Computed values

At the r2SCAN+rVV10 with HSE06 band edges level, Co on Te's site in BaTeS3 (Pnma) (in the growth that favours it most) shows a formation energy with Fermi level at valence band top (charge +3) of 0.14 eV, a formation energy with Fermi level at valence band top (charge +2) of 0.36 eV, a formation energy with Fermi level at valence band top (charge +1) of 1.04 eV, a formation energy with Fermi level at valence band top (charge 0) of 1.83 eV, a formation energy with Fermi level at valence band top (charge -1) of 3.01 eV and a formation energy with Fermi level at valence band top (charge -2) of 4.72 eV.
At the r2SCAN+rVV10 with HSE06 band edges level, a Mn_{Al} center in Al2SiTe (I-42d) (under the most favorable growth conditions for the defect) (remark: further charges may be stable) shows a formation energy with Fermi level at valence band top (charge +1) of 1.97 eV, a formation energy with Fermi level at valence band top (charge 0) of 1.84 eV and a formation energy with Fermi level at valence band top (charge -1) of 2.62 eV.
According to r2SCAN with HSE06 band edges, a F_{O} center in ZrP2O7 (Pnnm) (Wyckoff site 8h, x = 0.2, y = 0.93, z = 0.27, growth conditions giving the lowest defect formation energy) (remark: The perfect crystal gains by a distortion that a defect or a carrier set off in another calculation, so it is probably unstable at 0 K, and these numbers are for the undistorted form) has a formation energy with Fermi level at valence band top (charge +1) of -2.67 eV, a formation energy with Fermi level at valence band top (charge 0) of 1.96 eV and a formation energy with Fermi level at valence band top (charge -1) of 5.33 eV.
At the r2SCAN with HSE06 band edges level, a Cl_{O} center in corundum-type Nb2Mg4O9 (12g (0.03, 0.35, 0.92), in the defect's most favourable growth limit) shows a formation energy with Fermi level at valence band top (charge 0) of 2.70 eV and a formation energy with Fermi level at valence band top (charge -1) of 7.25 eV.
According to r2SCAN with HSE06 band edges, a H_{i} center in calcium indium fluoride (CaInF5) (C2/c) (under the most favorable growth conditions for the defect) has a formation energy with Fermi level at valence band top (charge +1) of -3.65 eV, a formation energy with Fermi level at valence band top (charge 0) of 1.43 eV and a formation energy with Fermi level at valence band top (charge -1) of 7.42 eV.
At the r2SCAN with HSE06 band edges level, a V_{Sc} center in barium copper scandium sulfide (BaCuScS3) (Cmcm) (under the most favorable growth conditions for the defect) shows a formation energy with Fermi level at valence band top (charge +1) of 2.30 eV, a formation energy with Fermi level at valence band top (charge 0) of 2.47 eV and a formation energy with Fermi level at valence band top (charge -3) of 3.77 eV.
According to r2SCAN with HSE06 band edges, Ca on Zn's site in CaZn(CO3)2 (R-3) (in the growth that favours it most) (remark: further charges may be stable) has a formation energy with Fermi level at valence band top (charge 0) of 0.42 eV.
According to r2SCAN with HSE06 band edges, C on O's site in Ba2TiO4 (P21/c) (site 4e at 0.14 0.68 0.64, in the growth that favours it most) (remark: further charges may be stable) has a formation energy with Fermi level at valence band top (charge 0) of 3.84 eV and a formation energy with Fermi level at valence band top (charge -1) of 7.15 eV.
At the r2SCAN with HSE06 band edges level, a Mo_{Zr} center in ferroelectric orthorhombic ZrO2 (under the most favorable growth conditions for the defect) shows a formation energy with Fermi level at valence band top (charge +2) of -4.33 eV, a formation energy with Fermi level at valence band top (charge +1) of -1.84 eV, a formation energy with Fermi level at valence band top (charge 0) of 0.89 eV, a formation energy with Fermi level at valence band top (charge -1) of 4.83 eV, a formation energy with Fermi level at valence band top (charge -2) of 9.78 eV and a formation energy with Fermi level at valence band top (charge -3) of 14.80 eV.
At the r2SCAN with HSE06 band edges level, Eu on Sc's site in calcite-type ScBO3 (in the growth that favours it most) shows a formation energy with Fermi level at valence band top (charge +1) of -0.42 eV and a formation energy with Fermi level at valence band top (charge -1) of 4.93 eV.
According to r2SCAN with HSE06 band edges, a V_{O} center in silver niobium oxide (AgNb3O8) (Ibam) (Wyckoff position 8j (0.11, 0.57, 0), chemical potentials set by the decomposition products) (remark: further charges may be stable) has a formation energy with Fermi level at valence band top (charge +2) of -1.61 eV, a formation energy with Fermi level at valence band top (charge +1) of 0.71 eV and a formation energy with Fermi level at valence band top (charge 0) of 2.97 eV.
According to r2SCAN with HSE06 band edges, a V_{S} center in silver indium sulfide (AgInS2) (R-3m) (under the most favorable growth conditions for the defect) (remark: further charges may be stable) has a formation energy with Fermi level at valence band top (charge +2) of -0.09 eV, a formation energy with Fermi level at valence band top (charge +1) of 0.78 eV and a formation energy with Fermi level at valence band top (charge 0) of 1.65 eV.
According to r2SCAN with HSE06 band edges, N on Te's site in Cu3VTe3S (R3m) (in the growth that favours it most) (remark: further charges may be stable) has a formation energy with Fermi level at valence band top (charge 0) of 2.46 eV and a formation energy with Fermi level at valence band top (charge -1) of 2.51 eV.
At the r2SCAN with HSE06 band edges level, In on Cd's site in MgCd2ZnO4 (Imma) (site 4a at 0 0 0, in the growth that favours it most) (remark: further charges may be stable; Its formation energy is below zero at every Fermi level, so either the crystal takes up this defect in bulk, or a competing phase that would limit it isn't listed) shows a formation energy with Fermi level at valence band top (charge +1) of -2.07 eV and a formation energy with Fermi level at valence band top (charge 0) of -0.16 eV.
According to r2SCAN with HSE06 band edges, interstitial O in 2H-CuInO2 (P63/mmc) (in the growth that favours it most) has a formation energy with Fermi level at valence band top (charge +1) of 0.24 eV, a formation energy with Fermi level at valence band top (charge 0) of 0.83 eV and a formation energy with Fermi level at valence band top (charge -1) of 2.72 eV.
According to r2SCAN with HSE06 band edges, an O_{i} center in Sn2OCN2 (Pccn) (chemical potentials set by the host's decomposition products) (remark: further charges may be stable) has a formation energy with Fermi level at valence band top (charge 0) of 1.44 eV and a formation energy with Fermi level at valence band top (charge -2) of 2.92 eV.
According to r2SCAN with HSE06 band edges, interstitial H in La2OSeF2 (R-3m) (in the growth that favours it most) has a formation energy with Fermi level at valence band top (charge +1) of -0.65 eV and a formation energy with Fermi level at valence band top (charge -1) of 3.05 eV.
According to r2SCAN+rVV10 with HSE06 band edges, a Cu_{i} center in yttrium copper telluride (YCuTe2) (P3m1) (under the most favorable growth conditions for the defect) has a formation energy with Fermi level at valence band top (charge +1) of 0.18 eV and a formation energy with Fermi level at valence band top (charge 0) of 1.28 eV.
At the r2SCAN+rVV10 with HSE06 band edges level, a Cd_{Ge} center in chalcopyrite CdGeAs2 (I-42d) (under the most favorable growth conditions for the defect) (remark: further charges may be stable) shows a formation energy with Fermi level at valence band top (charge -1) of 1.57 eV and a formation energy with Fermi level at valence band top (charge -2) of 1.85 eV.
At the r2SCAN with HSE06 band edges level, Fe on Si's site in BaSi4O9 (P-6c2) (site 2c at 1/3 2/3 0, in the growth that favours it most) shows a formation energy with Fermi level at valence band top (charge +1) of -0.02 eV, a formation energy with Fermi level at valence band top (charge 0) of 1.37 eV, a formation energy with Fermi level at valence band top (charge -1) of 3.67 eV and a formation energy with Fermi level at valence band top (charge -2) of 9.37 eV.
At the r2SCAN with HSE06 band edges level, a Te_{i} center in zincospiroffite (Zn2Te3O8) (under the most favorable growth conditions for the defect) (remark: further charges may be stable) shows a formation energy with Fermi level at valence band top (charge -2) of 9.68 eV.
At the r2SCAN+rVV10 with HSE06 band edges level, a V_{H} center in C22H24N4O4Zn (P-1) (2i site at (0.35, 0.5, 0.93), in equilibrium with the host's decomposition products) shows a formation energy with Fermi level at valence band top (charge +1) of -0.42 eV, a formation energy with Fermi level at valence band top (charge 0) of 1.51 eV and a formation energy with Fermi level at valence band top (charge -1) of 4.14 eV.
At the r2SCAN with HSE06 band edges level, a P_{i} center in calcium aluminum phosphide (Ca3AlP3) (Pnma) (under the most favorable growth conditions for the defect) (remark: further charges may be stable) shows a formation energy with Fermi level at valence band top (charge +3) of 0.44 eV, a formation energy with Fermi level at valence band top (charge +2) of 0.70 eV, a formation energy with Fermi level at valence band top (charge +1) of 1.04 eV, a formation energy with Fermi level at valence band top (charge 0) of 1.86 eV and a formation energy with Fermi level at valence band top (charge -1) of 2.95 eV.
According to r2SCAN with HSE06 band edges, an Al_{In} center in indium fluoride (InF3) (R-3c) (under the most favorable growth conditions for the defect) has a formation energy with Fermi level at valence band top (charge +1) of -1.85 eV and a formation energy with Fermi level at valence band top (charge 0) of 0.14 eV.